Computed values

r²SCAN+rVV10 run on tetragonal Cd5TeS4 in I-4m2, no. 119 finished: compressive thermal stress along a per unit temperature rise in a fixed cell at room temperature = 0.52 MPa/K, thermal pressure coefficient along the b axis at room temperature = 0.52 MPa/K, c-axis thermal pressure coefficient at room temperature = 0.49 MPa/K
r²SCAN+rVV10 run on 1T-TiS2 in P-3m1, no. 164 finished: compressive thermal stress along a per unit temperature rise in a fixed cell at room temperature = 3.4 MPa/K, thermal pressure coefficient along the b axis at room temperature = 3.4 MPa/K, c-axis thermal pressure coefficient at room temperature = 1.4 MPa/K